We ran PBEsol on trigonal Ta2Nb3HfC6 in P3m1 and found that its volume of the unit cell is 134.0 Å³ and its number of formula units Z is 1.
We ran r2SCAN on trigonal Mg5Ti2Si2C in P-3m1 and found that its volume of the unit cell is 175.1 Å³, its number of atoms in the cell is 10 and its volume per atom is 17.51 Å³.
When trigonal ordered TiS1.25Se0.5Te0.25 in P3m1 is calculated with r2SCAN+D3(BJ), the volume of the unit cell (12 atoms) is 251.4 Å³.
We ran LDA on cubic PbTiO3 in Pm-3m and found that its volume of the unit cell is 58.82 Å³ and its number of formula units Z is 1.
When cubic ordered Mg0.5Zn0.5 in Pm-3m is calculated with PBEsol, the volume of the unit cell is 34.56 Å³ and the number of atoms in the cell is 2.
When hexagonal zinc silicon nitride (ZnSiN2) in P-6m2 is calculated with PBE+D3(BJ), the volume of the unit cell (4 atoms) is 46.24 Å³.
We ran PBEsol on orthorhombic YNiMn in Pmma and found that its volume of the unit cell (Z = 2) is 101.2 Å³.
When rock-salt PbTe in Fm-3m is calculated with r2SCAN, the volume of the unit cell is 277.6 Å³ and the number of formula units Z is 4.